Simulation summary

PBEsol+DMFT gives Zr3ScCo8Al4 in Pm-3m a calculated band gap of 0.00 eV.
GW (G₀W₀@r2SCAN) gives ferroelectric LiTaO$_{3}$ a calculated band gap of 5.89 eV. Experiment gives it a band gap of 4.7 eV.
HSE06 hybrid DFT gives BaGaNpO$_{6}$ in #149 a calculated band gap of 2.90 eV.
HSE06 hybrid DFT gives ordered Hf$_{0.5}$Ti$_{0.5}$PdW in #44 a calculated band gap of 0.00 eV.
r2SCAN meta-GGA gives Nb$_{4}$GaC$_{2}$As in #187 a calculated band gap of 0.00 eV.
HSE06 hybrid DFT gives CoInGa$_{2}$O$_{6}$ in #15 a calculated band gap of 3.17 eV.
r2SCAN meta-GGA gives Na$_{3}$CeSn$_{2}$S$_{6}$ in #12 a calculated band gap of 0.00 eV.
r2SCAN+U gives NpPO$_{4}$ in #14 a calculated band gap of 2.84 eV.
HSE06 hybrid DFT predicts that K$_{2}$(O$_{2}$)F$_{2}$ in #14 has a calculated band gap of 3.85 eV.
HSE06 hybrid DFT gives CuP$_{3}$O$_{9}$ in #19 a calculated band gap of 2.47 eV.
evGW0 predicts that KIn(TeO$_{3}$)$_{2}$ in #62 (geometry optimized with r2SCAN) has a calculated band gap of 5.26 eV.
HSE06 hybrid DFT gives LiMgYAg in Pmm2 (4 + 4 superlattice) a calculated band gap of 0.00 eV.
DD-RSH-CAM with spin-orbit coupling gives Mg3CdS4 in P-43m a calculated band gap of 4.72 eV.
HSEsol gives MnSiO$_{3}$ clinopyroxene a calculated band gap of 4.06 eV.
HSE06 hybrid DFT predicts that HgBe$_{2}$Se$_{3}$ in #9 has a calculated band gap of 2.57 eV.
HISS predicts that TaNi$_{6}$Sn in #123 has a calculated band gap of 0.00 eV.
HSE06+D3 predicts that C$_{4}$H$_{20}$B$_{4}$Cl$_{2}$N$_{2}$O$_{6}$ in #2 (+1.6% [010] uniaxial strain) has a calculated band gap of 5.40 eV.
HSE06 hybrid DFT gives Cd2Hg2SeTe3 in P3m1 a calculated band gap of 0.33 eV.
r2SCAN+U predicts that Cs$_{2}$CaU$_{2}$O$_{7}$ in #139 has a calculated band gap of 2.43 eV.
HSE06 hybrid DFT gives LiBiSe$_{2}$ in #227 a calculated band gap of 2.09 eV.
r2SCAN+SOC predicts that a (11$\bar{2}$0)-oriented surface of TaMoSi$_{2}$C$_{4}$ in #156 (slab thickness = 7.8 Å) has a calculated band gap of 0.00 eV.
LC-ωPBE predicts that ordered RbBr$_{0.75}$I$_{0.25}$ in #65 has a calculated band gap of 9.88 eV.
HSE06 hybrid DFT predicts that Sc2IrNi in Fm-3m has a calculated band gap of 0.00 eV.
WC predicts that Mo$_{3}$W$_{2}$Ru in #123 (at the lattice parameters of Ta$_{3}$W$_{2}$Ru) has a calculated band gap of 0.00 eV.